DFT results

| Compound | Space group | Method | Result |
|---|---|---|---|
| LaVB4 | P6/mmm | r2SCAN | volume of the conventional unit cell 62.52 Å³; number of formula units Z 1 |
| Ti2WNbC4 | P4mm | r2SCAN+SOC | volume of the conventional unit cell (8 atoms) 83.77 Å³ |
| orthorhombic GaZnZr2 | Fmmm, #69 | PBEsol | volume of the conventional unit cell (16 atoms) 287.1 Å³ |
| trigonal WMoNaCs3O8 | P3m1, #156 | vdW-DF3-opt1 | volume of the conventional unit cell 275.9 Å³; number of formula units Z 1; volume per atom 19.71 Å³ |
| In2BSb3 | P3m1 | SG4 | volume of the conventional unit cell 343.0 Å³; number of formula units Z 2 |
| tetragonal FeLiRb2F6 | P4/mmm, #123 | r2SCAN+U | volume of the conventional unit cell (10 atoms) 146.1 Å³ |
| orthorhombic Zn2CuO3 | Imm2, #44 | SevenNet-l3i5 (machine-learned potential) | volume of the conventional unit cell 146.7 Å³; number of formula units Z 2; volume per atom 12.23 Å³ |
| cubic SnAuZr6 | Pm-3, #200 | HSE06 | volume of the conventional unit cell (8 atoms) 171.7 Å³ |
| tetragonal Fe2CeSi2 | I4/mmm, #139 | PBEsol | volume of the conventional unit cell (10 atoms) 147.8 Å³ |
| rhombohedral SnGa3ZnNi3 | R-3m, #166 | r2SCAN | volume of the conventional unit cell (hexagonal axes) 716.6 Å³; number of formula units Z 6 |
| hexagonal BiAcLi | P-6m2, #187 | r2SCAN+rVV10 | volume of the conventional unit cell 89.01 Å³; number of atoms in the cell 3; volume per atom 29.67 Å³ |
| TiGe2O6 | C2 | PBEsol | volume of the conventional unit cell (Z = 2) 274.1 Å³ |